First-principles data

Ca2YTcO6 (space group No. 14) / r2SCAN meta-GGA / conduction-band density-of-states effective mass 5.5 m0 / effective density of states in the conduction band at 300 K 3.3e+20 per cm³ / CB1–CB2 separation within the CBM spin channel 0.00 eV / separation between the spin-up and spin-down conduction band minima 0.77 eV / mh 4.2 m0 / valence-band density-of-states effective mass 4.0 m0
half-Heusler NdPdBi / r²SCAN+rVV10 / conduction-band density-of-states effective mass 2.1 m0 / effective density of states in the conduction band at 300 K 7.9e+19 per cm³ / energy of the next conduction band above the lowest one 1.79 eV / mh 0.22 m0 / valence-band density-of-states effective mass 0.61 m0 / hole effective density of states (Nv) at 300 K 1.2e+19 per cm³
C15H17FN2O2 (space group No. 2) / r²SCAN+rVV10 / conduction-band density-of-states effective mass 5.0 m0 / effective density of states in the conduction band at 300 K 2.8e+20 per cm³ / energy of the next conduction band above the lowest one 0.10 eV / mh 18 m0 / valence-band density-of-states effective mass 13 m0 / hole effective density of states (Nv) at 300 K 1.2e+21 per cm³
AgScMo2O8 (space group No. 164) / r2SCAN meta-GGA / conduction-band density-of-states effective mass 6.5 m0 / effective density of states in the conduction band at 300 K 4.2e+20 per cm³ / energy of the next conduction band above the lowest one 0.00 eV / mh 36 m0 / valence-band density-of-states effective mass 36 m0 / hole effective density of states (Nv) at 300 K 5.5e+21 per cm³
Ba2AgCo3F12 (space group C2/m) / r²SCAN+U / conduction-band density-of-states effective mass 19 m0 / effective density of states in the conduction band at 300 K 2e+21 per cm³ / CB1–CB2 separation within the CBM spin channel 0.08 eV / separation between the spin-up and spin-down conduction band minima 2.78 eV / mh 35 m0 / valence-band density-of-states effective mass 18 m0
BaU2S5 (space group P21/c) / r2SCAN meta-GGA / conduction-band density-of-states effective mass 8.2 m0 / effective density of states in the conduction band at 300 K 5.9e+20 per cm³ / CB1–CB2 separation within the CBM spin channel 0.00 eV / separation between the spin-up and spin-down conduction band minima 0.83 eV / mh 10 m0 / valence-band density-of-states effective mass 4.6 m0
K4ThSe4 (space group C2/m) / r²SCAN+rVV10 / conduction-band density-of-states effective mass 0.60 m0 / effective density of states in the conduction band at 300 K 1.2e+19 per cm³ / energy of the next conduction band above the lowest one 0.61 eV / mh 2.1 m0 / valence-band density-of-states effective mass 4.6 m0 / hole effective density of states (Nv) at 300 K 2.5e+20 per cm³
Ba6Bi3As (space group No. 14) / r²SCAN+rVV10 / conduction-band density-of-states effective mass 0.19 m0 / effective density of states in the conduction band at 300 K 2.1e+18 per cm³ / energy of the next conduction band above the lowest one 0.63 eV / mh 3.2 m0 / valence-band density-of-states effective mass 5.3 m0 / hole effective density of states (Nv) at 300 K 3e+20 per cm³
Cu2NpCl6 (space group P21/c) / r²SCAN+rVV10 / conduction-band density-of-states effective mass 16 m0 / effective density of states in the conduction band at 300 K 1.6e+21 per cm³ / CB1–CB2 separation within the CBM spin channel 0.00 eV / separation between the spin-up and spin-down conduction band minima 0.61 eV / mh 8.8 m0 / valence-band density-of-states effective mass 9.2 m0
BaVSi2O7 (space group Cmcm) / r²SCAN+U / conduction-band density-of-states effective mass 14 m0 / effective density of states in the conduction band at 300 K 1.3e+21 per cm³ / CB1–CB2 separation within the CBM spin channel 0.00 eV / mh 33 m0 / valence-band density-of-states effective mass 23 m0 / hole effective density of states (Nv) at 300 K 2.8e+21 per cm³
C18H36F6N4NiO6S4 (space group No. 2) / r²SCAN+rVV10 / conduction-band density-of-states effective mass 13 m0 / effective density of states in the conduction band at 300 K 1.2e+21 per cm³ / energy of the next conduction band above the lowest one 2.44 eV / valence-band density-of-states effective mass 17 m0 / hole effective density of states (Nv) at 300 K 1.8e+21 per cm³ / energy offset between the first and second valence bands 0.23 eV
Cu2InRuO6 (space group P-1) / r2SCAN meta-GGA / conduction-band density-of-states effective mass 3.4 m0 / effective density of states in the conduction band at 300 K 1.6e+20 per cm³ / CB1–CB2 separation within the CBM spin channel 0.14 eV / separation between the spin-up and spin-down conduction band minima 0.03 eV / mh 4.0 m0 / valence-band density-of-states effective mass 4.3 m0